Computed values

LiBaRh2As2 in P-3m1 by r2SCAN → E_form -0.88 eV/atom
I-copper tungsten sulfide by LDA (remark: doubtful: it includes the strain energy of another functional's geometry) → E_form -0.51 eV/atom
MgHf2Ni9 in P4/mmm by r2SCAN → E_form -0.34 eV/atom
Cs2NaTaTe4 in C2/c, no. 15 by r2SCAN+rVV10 → E_form -0.94 eV/atom
Sc2Mo in I4/mmm by PBEsol → E_form 0.16 eV/atom
Na4HF3 in Pm-3m, no. 221 by RPA@r2SCAN → E_form -2.30 eV/atom
BaLa2MnSe5 in I4/mcm by r2SCAN+rVV10 → E_form -2.06 eV/atom
RbLiWO4 in Cc, no. 9 by r2SCAN → E_form -2.41 eV/atom
Mg4ZnGa in P4/mmm by r2SCAN → E_form -0.06 eV/atom
Th5CoSb3 in P6_3/mcm, no. 193 by r2SCAN+rVV10 → E_form -0.79 eV/atom
KDP-type ammonium dihydrogen arsenate by r2SCAN → E_form -0.93 eV/atom; vs observed: formation enthalpy -1052 kJ/mol (298 K)
Lu3ScC2F4 in Cm, no. 8 by r2SCAN+SOC (remark: doubtful: it includes the strain energy of another functional's geometry) → E_form -2.66 eV/atom
Ca2Au3Ga in Pmm2, no. 25 by r2SCAN+rVV10 (remark: doubtful: it includes the strain energy of another functional's geometry) → E_form -0.74 eV/atom
Ti3NbMn4 in C2/m by HSE06 (remark: doubtful: it includes the strain energy of another functional's geometry) → E_form 0.56 eV/atom
SrCuMnTe3 in P2_1/m, no. 11 by PBEsol → E_form -0.57 eV/atom
ZnSi0.5Ge0.5N2 in Pna21, random alloy by r2SCAN → E_form -0.65 eV/atom